We ran r²SCAN on WNbTa$_{2}$ [P4/mmm] and found that its bulk modulus B is 217 GPa.

We ran r²SCAN on Zr3Cu2Al7 [R-3m] and found that its bulk modulus B is 125 GPa.

When GaIn$_{3}$Y$_{4}$ [P4/mmm] is calculated with r²SCAN, the bulk modulus B is 63 GPa.

We ran r²SCAN on Pt$_{4}$Pd$_{3}$W$_{2}$ [C2/m] and found that its bulk modulus B is 275 GPa.

We ran r²SCAN on La7Co2In3 [Cmmm] and found that its bulk modulus B is 44 GPa.

When Ag$_{5}$CaF$_{8}$ [I$\bar{4}$] is calculated with r²SCAN, the bulk modulus B is 58 GPa.

We ran r2SCAN+rVV10 on RbAs$_{2}$S$_{4}$ [P$\bar{1}$] and found that its bulk modulus B is 17 GPa.

When Pb$_{3}$CuZr$_{5}$ [P6$_{3}$/mcm] is calculated with r²SCAN, the bulk modulus B is 110 GPa.

When AuYO$_{2}$ [R$\bar{3}$m] is calculated with r²SCAN, the bulk modulus B is 125 GPa.

We ran r²SCAN on La2Ni3AuSi4 [P-4m2] and found that its bulk modulus B is 130 GPa.

When ZnBeS$_{2}$ [Pmc2$_{1}$] is calculated with GGA-PBEsol, the bulk modulus B is 87 GPa.

When Pt$_{3}$PdLa$_{2}$Ge$_{4}$ [P$\bar{4}$m2] is calculated with r²SCAN, the bulk modulus B is 133 GPa.